Computed values

Within HSE06, strontium gallium oxide (Sr3Ga4O9) [P-1] is found to have a net magnetisation per formula unit of 0.00 μ_B.
Within r²SCAN, intermetallic Ti3Zn4Al5 [Pmmm] is found to have a net magnetisation per formula unit of 0.00 μ_B.
intermetallic Co4Ni [Immm] was studied in GAM, where its net magnetisation per formula unit equals 7.89 μ_B.
Ta6VW [I4/mmm] was studied in r²SCAN, where its net magnetisation per formula unit equals 0.00 μ_B.
Within HSE06, Cu2SnSe2S [Cc] is found to have a net magnetisation per formula unit of 0.00 μ_B.
Ru2FeV [Fm-3m] was studied in r²SCAN, where its net magnetisation per formula unit equals 4.68 μ_B.
terbium manganese silicide (TbMn4Si2) [P42/mnm] was studied in r²SCAN (remark: 4f moments left out), where its net magnetisation per formula unit equals 0.00 μ_B.
intermetallic Ta2Ir5Mn [Amm2] was studied in vdW-DF-cx (remark: another spin order may be lower), where its net magnetisation per formula unit equals 2.42 μ_B.
lacunar spinel GaV4Se8 [F-43m] was studied in BLYP, where its net magnetisation per formula unit equals 5.00 μ_B.
Within LDA, PtNO2F6 [Cmmm] is found to have a net magnetisation per formula unit of 0.96 μ_B.
Within r²SCAN, silver manganese tin telluride (Ag2MnSnTe4) [I-42m] is found to have a net magnetisation per formula unit of 0.00 μ_B.
Within LDA, NiAs-type chromium(II) telluride [P63/mmc] is found to have a net magnetisation per formula unit of 3.86 μ_B.
Within r²SCAN, strontium calcium iron fluoride (SrCaFeF6) [Imm2] is found to have a net magnetisation per formula unit of 0.00 μ_B.
rubidium lithium indium fluoride (Rb2LiInF6) [Fm-3m] was studied in r²SCAN, where its net magnetisation per formula unit equals 0.00 μ_B.
Within r2SCAN+U, NaNiIO6 [P312] is found to have a net magnetisation per formula unit of 0.00 μ_B.
Within PBEsol, cesium neptunium copper sulfide (CsNpCuS3) [Cmcm] is found to have a net magnetisation per formula unit of 3.0 μ_B.